Task: estimate the r2SCAN result for Rb2UPuO6 [Fm-3m].
Answer: electron density of states mass 4.2 m_e, effective density of conduction states at 300 K 2.2e+20 per cm³, distance to the next conduction band of its spin 0.02 eV, distance to the conduction bottom of the other spin 0.10 eV, hole mass 5.0 m_e and hole density of states mass 5.3 m_e

Task: estimate the r2SCAN+rVV10 result for InSnBr3 [R-3].
Answer: electron density of states mass 3.1 m_e, effective density of conduction states at 300 K 1.4e+20 per cm³, distance to the next conduction band 0.08 eV, hole mass 3.1 m_e, hole density of states mass 3.3 m_e and effective density of valence states at 300 K 1.5e+20 per cm³

Task: estimate the r2SCAN+rVV10 result for PbCl6F2 [P-1].
Answer: electron density of states mass 2.1 m_e, effective density of conduction states at 300 K 7.8e+19 per cm³, distance to the next conduction band 2.18 eV, hole mass 1.6 m_e, hole density of states mass 5.5 m_e and effective density of valence states at 300 K 3.2e+20 per cm³

Q: What does r2SCAN give for RbDyW2O8 [P-3m1]?
A: The electron density of states mass is 2.5 m_e, the effective density of conduction states at 300 K is 1e+20 per cm³, the distance to the next conduction band is 0.00 eV, the hole mass is 4.1 m_e, the hole density of states mass is 10 m_e and the effective density of valence states at 300 K is 7.9e+20 per cm³.

Task: estimate the r2SCAN+U result for Nd2AlVO6 [P21/c].
Answer: electron density of states mass 5.0 m_e, effective density of conduction states at 300 K 2.8e+20 per cm³, distance to the next conduction band of its spin 1.10 eV, hole mass 14 m_e, hole density of states mass 9.3 m_e and effective density of valence states at 300 K 7.1e+20 per cm³

Q: What does r2SCAN give for AgTeOF3 [P42/n]?
A: The electron density of states mass is 8.7 m_e, the effective density of conduction states at 300 K is 6.4e+20 per cm³, the distance to the next conduction band is 0.00 eV, the hole mass is 2.1 m_e, the hole density of states mass is 4.5 m_e and the effective density of valence states at 300 K is 2.4e+20 per cm³.

Task: estimate the r2SCAN+rVV10 result for RaMg2Bi2 [P-3m1].
Answer: electron density of states mass 0.068 m_e, effective density of conduction states at 300 K 4.5e+17 per cm³, distance to the next conduction band 0.53 eV, hole mass 0.42 m_e, hole density of states mass 0.87 m_e and effective density of valence states at 300 K 2e+19 per cm³

Q: What does r2SCAN+U give for ZnVO3 [P-1]?
A: The electron density of states mass is 3.4 m_e, the effective density of conduction states at 300 K is 1.6e+20 per cm³, the distance to the next conduction band of its spin is 0.20 eV, the distance to the conduction bottom of the other spin is 0.71 eV, the hole mass is 7.3 m_e and the hole density of states mass is 9.3 m_e.

Q: What does r2SCAN give for Ag2MgF4 [I4/mmm]?
A: The electron density of states mass is 0.50 m_e, the effective density of conduction states at 300 K is 8.8e+18 per cm³, the distance to the next conduction band is 4.03 eV, the hole mass is 6.9 m_e, the hole density of states mass is 21 m_e and the effective density of valence states at 300 K is 2.5e+21 per cm³.

Q: What does r2SCAN give for ScGaO3 [P63cm]?
A: The electron density of states mass is 0.45 m_e, the effective density of conduction states at 300 K is 7.6e+18 per cm³, the distance to the next conduction band is 0.87 eV, the hole mass is 2.8 m_e, the hole density of states mass is 8.8 m_e and the effective density of valence states at 300 K is 6.6e+20 per cm³.

Q: What does r2SCAN+rVV10 give for C18H20N6O10 [C2]?
A: The electron density of states mass is 6.7 m_e, the effective density of conduction states at 300 K is 4.4e+20 per cm³, the distance to the next conduction band is 0.01 eV, the hole mass is 2.5 m_e, the hole density of states mass is 3.4 m_e and the effective density of valence states at 300 K is 1.6e+20 per cm³.

Task: estimate the r2SCAN result for ZnGa2Se3S [P1].
Answer: electron density of states mass 0.19 m_e, effective density of conduction states at 300 K 2.1e+18 per cm³, distance to the next conduction band 1.01 eV, hole mass 0.80 m_e, hole density of states mass 2.3 m_e and effective density of valence states at 300 K 8.5e+19 per cm³